PBEsol gives Co5Al7 (space group Amm2, No. 38) a maximum first-shell bond length around aluminum of 2.877 angstrom.